First-principles data

[r2SCAN meta-GGA] orthorhombic potassium metatitanate(010) surface (Cmce): surface ionization energy = 4.27 eV
[HSE06 hybrid DFT] tetragonal Br₂Cl₄Cs₂Te(100) surface (I4/mmm), 3.8 Å thick film: surface ionization energy = 6.72 eV
[r2SCAN meta-GGA] trigonal ordered Mg₀.₅Hg₀.₅S(101̄0) surface (P3m1), a half-occupied layer of MgS termination above HgS, from the bulk band edges: surface ionization energy = 5.91 eV
[TM] cubic BiCsNa₂(110) surface (Fm3̄m), 5.7 Å thick film: surface ionization energy = 2.08 eV
[DFT (PBEsol)] 2H-aluminum phosphide(112̄0) surface, 7.7 Å thick film: surface ionization energy = 5.88 eV
[HSE06 hybrid DFT] tetragonal AsCa₂H(001) surface (P4/nmm), 8.1 Å thick film: surface ionization energy = 3.39 eV
[r2SCAN meta-GGA] triclinic LuNaP₂S₆(101) surface (P1̄), S termination above S and S, from the bulk band edges: surface ionization energy = 6.26 eV
[r2SCAN meta-GGA] stannite-type CFTSe(110) surface, Se termination above 2 Cu, from the bulk band edges: surface ionization energy = 5.45 eV
[HSE06 hybrid DFT] rhombohedral potassium hexanitroruthenate(II) (R3̄), (101̄1) face, O termination above KO, from the bulk band edges: surface ionization energy = 6.54 eV
[r2SCAN meta-GGA] tetragonal CuFSrTe(101) surface (P4/nmm), Te termination above CuF, from the bulk band edges: surface ionization energy = 4.34 eV
[rVV10] LuOBr, sheet, two layers, parallel, Br over O: ionization energy = 7.15 eV
[r2SCAN+rVV10] tetragonal AgCd₂InSe₄(101) surface (I4̄2m), a half-occupied layer of Ag termination above Se, from the bulk band edges: surface ionization energy = 5.76 eV
[r2SCAN+rVV10] trigonal S₂Sc₂Te(0001) surface (P3̄m1): surface ionization energy = 5.91 eV
[r2SCAN meta-GGA] hexagonal perovskite Ba₅O₁₅Ta₄(011̄1) surface, O termination above Ba, from the bulk band edges: surface ionization energy = 3.73 eV
[r2SCAN meta-GGA] tetragonal Ag₂O₄SiZn(100) surface (I4̄), O termination above O and Ag₂ZnSi, from the bulk band edges: surface ionization energy = 6.67 eV
[r2SCAN meta-GGA] monoclinic lutetium niobate(010) surface (P2/c), 2 O termination above Lu, from the bulk band edges: surface ionization energy = 7.82 eV